DFT results

We ran r²SCAN+rVV10 on LuTe (space group P-6m2) and found that its conventional cell volume (2 atoms) is 54.44 Å³.
We ran HSE06 hybrid DFT on SrLuCuSe2S (space group Cmc21) and found that its conventional cell volume is 558.9 Å³ and its number of formula units Z is 4.
We ran r²SCAN+SOC on ScZr3 (space group P-6m2) and found that its conventional cell volume (4 atoms) is 94.86 Å³ and its volume per atom is 23.71 Å³.
When hexagonal ZrP (space group P63/mmc) is calculated with PET-MAD-S 1.6 (machine-learned potential), the conventional cell volume (Z = 4) is 149.2 Å³.
We ran HISS on LaRu2B2 (space group Fddd) and found that its conventional cell volume (Z = 8) is 591.8 Å³.
When SnGeO4 (space group I-4m2) is calculated with SevenNet-l3i5+D3(BJ) (machine-learned potential), the conventional cell volume is 148.7 Å³, the number of atoms in the cell is 12 and the volume per atom is 12.39 Å³.
We ran r²SCAN+D3(BJ) on TiSnS4 (space group P3m1) and found that its conventional cell volume is 127.5 Å³ and its number of atoms in the cell is 6.
When AgSiTeO6 (space group C2/c) is calculated with r2SCAN meta-GGA, the conventional cell volume is 409.0 Å³ and the number of formula units Z is 4.
When Tl2AgMnCl6 (space group I4/m) is calculated with r²SCAN+U+rVV10, the conventional cell volume is 495.8 Å³ and the number of formula units Z is 2.
We ran r²SCAN+rVV10 on Ba4La3H17 (space group R-3) and found that its conventional cell volume (hexagonal axes, Z = 6) is 2238 Å³.
We ran r2SCAN meta-GGA on NiRuZnGa (space group Pmmm) and found that its conventional cell volume is 50.60 Å³ and its number of atoms in the cell is 4.
When Hf3CoPd2Zn3 (space group P-62m) is calculated with r2SCAN meta-GGA, the conventional cell volume is 146.9 Å³ and the number of formula units Z is 1.
We ran PET-OMat-S (machine-learned potential) on cubic perovskite AlBiO3 (space group Pm-3m) and found that its conventional cell volume (5 atoms) is 54.41 Å³.
When Ga2SnO4 (space group Ama2) is calculated with r2SCAN meta-GGA, the conventional cell volume is 417.5 Å³ and the number of formula units Z is 4.
We ran DFT (PBE) on beta-Sn3N4 (space group P63/m) and found that its conventional cell volume (Z = 2) is 240.2 Å³ and its volume per atom is 17.16 Å³.
When MgSe (space group Cmc21) is calculated with DFT (PBEsol), the conventional cell volume is 209.2 Å³ and the number of atoms in the cell is 8.